DFT results

Q: What does DFT-PBEsol give for the Ru-Ni-Al compound RuNi₂Al₃ (space group P4/mmm)?
A: The cell volume is 73.72 Å³, the number of formula units Z is 1 and the volume per atom is 12.29 Å³.

Task: estimate the DFT-PBEsol result for stannite-type Cu₂HgGeS₄.
Answer: cell volume 311.4 Å³, number of formula units Z 2 and volume per atom 19.46 Å³

Task: estimate the DFT-PBE result for tetragonal Mn2Sb (space group P4/nmm).
Answer: cell volume (6 atoms) 98.40 Å³

Q: What does PBEsol+D3 give for barium aluminum oxide (BaAl₂O₄) (space group Ama2)?
A: The cell volume is 409.7 Å³ and the number of atoms in the cell is 28.

Q: What does PET-OMat-S (machine-learned potential) give for diyttrium trisulfide (Y₂S₃) (space group C2/c)?
A: The cell volume (Z = 4) is 518.3 Å³ and the volume per atom is 25.92 Å³.

Q: What does rev-vdW-DF2 give for Br2 Pd1 Se6 (space group P1̄)?
A: The cell volume is 236.4 Å³, the number of formula units Z is 1 and the volume per atom is 26.26 Å³.

Task: estimate the DFT-r2SCAN result for Al6 As2 P1 Sb3 (space group P3m1).
Answer: cell volume 307.7 Å³ and number of atoms in the cell 12

Q: What does MACE-MPA-0 (machine-learned potential) give for the yttrium germanide YGe₂ (space group Fddd)?
A: The cell volume (24 atoms) is 525.7 Å³ and the volume per atom is 21.91 Å³.

Task: estimate the DFT-r2SCAN result for the cerium chromium nitride Ce₂CrN₃ (space group Immm).
Answer: cell volume 163.7 Å³ and number of atoms in the cell 12

Q: What does PET-MAD-S 1.6 (machine-learned potential) give for the magnesium zinc mercury fluoride Mg₄Zn₃HgF₈ (space group R3̄m)?
A: The cell volume (hexagonal axes, 48 atoms) is 786.6 Å³.

Task: estimate the vdW-DF2 result for the hafnium palladium silicide Hf₂PdSi₂ (space group Immm).
Answer: cell volume 176.4 Å³ and number of formula units Z 2

Task: estimate the EAM (force field) result for the Ni-Cu compound NiCu₂ (space group Fm3̄m).
Answer: cell volume 169.4 Å³ and number of atoms in the cell 12

Q: What does DFT (LDA) give for the Ag-Zn compound AgZn (space group P4/mmm)?
A: The cell volume is 29.26 Å³, the number of formula units Z is 1 and the volume per atom is 14.63 Å³.

Task: estimate the GFN1-xTB (tight binding) result for cubic boron monoarsenide.
Answer: cell volume (Z = 4) 104.5 Å³

Task: estimate the DFT-HSE06 result for the Sc-Os-Pd compound Sc₅OsPd₄ (space group P4/mmm).
Answer: cell volume 176.4 Å³ and number of atoms in the cell 10

Q: What does PET-OMat-S (machine-learned potential) give for Si1 Sn1 (space group P6₃mc)?
A: The cell volume is 223.8 Å³ and the number of atoms in the cell is 8.

Q: What does DFT-r2SCAN give for RbAlTe2O8 (space group C2/m)?
A: The cell volume is 387.8 Å³ and the number of formula units Z is 2.

Task: estimate the PET-OMat-S (machine-learned potential) result for Al5 As3 Ga1 Sb3 (space group P3m1).
Answer: cell volume 322.6 Å³ and number of atoms in the cell 12

Q: What does DFT-r2SCAN give for the tantalum molybdenum chromium oxide TaMo₂CrO₆ (space group R3) (remark: doubtful)?
A: The cell volume (hexagonal axes, 30 atoms) is 322.5 Å³.

Q: What does DFT-PBE give for Sc2IrAg (space group Fm-3m)?
A: The cell volume (16 atoms) is 292.3 Å³ and the volume per atom is 18.27 Å³.

Task: estimate the SevenNet-0+D3(BJ) (machine-learned potential) result for Bi2 S3 Sb2 Se2 Te1 (space group Pm).
Answer: cell volume 528.8 Å³ and number of formula units Z 2

Task: estimate the PET-OMAD-S (machine-learned potential) result for Bi1 C2 Ge1 Hf4 (space group P6̄m2).
Answer: cell volume (8 atoms) 133.1 Å³ and volume per atom 16.63 Å³

Q: What does r2SCAN+rVV10 give for the Ni-Ag-Pd-Sn compound Ni₄AgPdSn₈ (space group C2/m)?
A: The cell volume (28 atoms) is 536.4 Å³ and the volume per atom is 19.16 Å³.

Task: estimate the PET-OMat-S (machine-learned potential) result for the Sc-Ru-Co compound Sc₂RuCo (space group P4/mmm).
Answer: cell volume (4 atoms) 63.63 Å³ and volume per atom 15.91 Å³

Task: estimate the DFT-r2SCAN result for the Ti-Rh compound Ti₂Rh (space group I4/mmm).
Answer: cell volume 91.22 Å³, number of formula units Z 2 and volume per atom 15.20 Å³

Q: What does rSCAN give for Cs2ZnClI3 (space group Immm)?
A: The cell volume is 576.0 Å³ and the number of atoms in the cell is 14.

Q: What does DFT-PBE give for the Co-Fe compound CoFe (space group P6̄m2)?
A: The cell volume (Z = 1) is 22.72 Å³.

Task: estimate the DFT-r2SCAN result for the Y-Zn-In-Ga compound Y₆Zn₄InGa (space group C2/m).
Answer: cell volume 560.5 Å³, number of atoms in the cell 24 and volume per atom 23.35 Å³

Q: What does DFT-r2SCAN give for the rubidium gold iodide Rb₃AuI₄ (space group Cmmm)?
A: The cell volume is 797.2 Å³ and the number of atoms in the cell is 16.

Q: What does SevenNet-l3i5 (machine-learned potential) give for Al1 Cs1 O4 Si1 (space group Pnc2)?
A: The cell volume (28 atoms) is 479.6 Å³.

Task: estimate the DFT-PBEsol result for Cd1 Pd2 Pt2 Sc2 Zn1 (space group P4̄m2).
Answer: cell volume 127.9 Å³ and number of formula units Z 1

Task: estimate the DFT-r2SCAN result for the Hf-Ru-Ga compound Hf₃Ru₄Ga (space group Pmmm).
Answer: cell volume 128.0 Å³ and number of atoms in the cell 8